| Compound | Space group | Functional | Result |
|---|---|---|---|
| orthorhombic TaAu | Cmme | r2SCAN | a 3.828 angstrom; length of lattice vector b 4.251 angstrom; length of lattice vector c 8.670 angstrom; ρ 17.79 g/cc; average nearest-neighbor distance ⟨dNN⟩ 2.837 angstrom |
| tetragonal Zr4MnBi2 | I4/mcm | r2SCAN | largest local spin moment inside an integration sphere 2.65 μB |